Calculated properties

Calculations on Gd5Sn3O (space group P63/mcm) with DFT-r2SCAN yield a principal component of the electric field gradient at the tin site of 13.9 ×10²¹ V/m², an asymmetry parameter of the electric field gradient at Sn of 0.28, a principal component of the electric field gradient at the oxygen site of 0.62 ×10²¹ V/m², an asymmetry parameter of the electric field gradient at O of 0.22, an absolute value of the nuclear quadrupole coupling constant of oxygen of 0.384 MHz and a highest zero-field quadrupole resonance frequency of the O nuclei of 0.114 MHz.
Calculations on tetragonal BaZnAsF (space group P4/nmm) with DFT-r2SCAN yield a principal component of the electric field gradient at the fluorine site of 0.86 ×10²¹ V/m² and an asymmetry parameter of the electric field gradient at F of 0.00.
With DFT-r2SCAN, we obtain for tetragonal Na₂Zn₂O₃ (space group P4₃2₁2) a principal component of the electric field gradient at the sodium site of -1.61 ×10²¹ V/m², an asymmetry parameter of the electric field gradient at Na of 0.27, an absolute value of the nuclear quadrupole coupling constant of sodium of 4.04 MHz, a highest zero-field quadrupole resonance frequency of the Na nuclei of 2.04 MHz, a principal component of the electric field gradient at the zinc site of 6.43 ×10²¹ V/m² and an asymmetry parameter of the electric field gradient at Zn of 0.77.
Calculations on rhombohedral Ti₂Te₃ (space group R3̄) with r²SCAN+rVV10 yield a principal component of the electric field gradient at the tellurium site of 2.98 ×10²¹ V/m² and an asymmetry parameter of the electric field gradient at Te of 0.62.
Calculations on tavorite-type V(PO₄)F with r²SCAN+U yield a principal component of the electric field gradient at the vanadium site of -5.52 ×10²¹ V/m², an asymmetry parameter of the electric field gradient at V of 0.37, an absolute value of the nuclear quadrupole coupling constant of vanadium of 6.94 MHz, a highest zero-field quadrupole resonance frequency of the V nuclei of 1.47 MHz, a principal component of the electric field gradient at the phosphorus site of -0.85 ×10²¹ V/m² and an asymmetry parameter of the electric field gradient at P of 0.74.
Calculations on conichalcite (CaCu(AsO₄)(OH)) with r²SCAN+U yield a principal component of the electric field gradient at the arsenic site of 5.47 ×10²¹ V/m², an asymmetry parameter of the electric field gradient at As of 0.63, an absolute value of the nuclear quadrupole coupling constant of arsenic of 41.1 MHz and a highest zero-field quadrupole resonance frequency of the As nuclei of 21.9 MHz.
Calculations on tetragonal La₂Rh₃PdSi₄ (space group P4̄m2) with DFT-r2SCAN yield a principal component of the electric field gradient at the lanthanum site of 5.52 ×10²¹ V/m², an asymmetry parameter of the electric field gradient at La of 0.24, an absolute value of the nuclear quadrupole coupling constant of lanthanum of 27.5 MHz, a highest zero-field quadrupole resonance frequency of the La nuclei of 5.86 MHz, a principal component of the electric field gradient at the palladium site of 4.34 ×10²¹ V/m² and an asymmetry parameter of the electric field gradient at Pd of 0.00.
With DFT-r2SCAN, we obtain for orthorhombic K₄BaH₆ (space group Cmcm) a principal component of the electric field gradient at the barium site of -8.28 ×10²¹ V/m², an asymmetry parameter of the electric field gradient at Ba of 0.21, an absolute value of the nuclear quadrupole coupling constant of barium of 47.2 MHz and a highest zero-field quadrupole resonance frequency of the Ba nuclei of 23.8 MHz.